At the GGA-PBE level, Ir shows a cell volume V (4 atoms) of 58.11 Å³.
At the GGA-PBEsol level, HfTiNi4Si4 [Cmmm] shows a cell volume of 259.2 Å³ and a number of formula units Z of 2.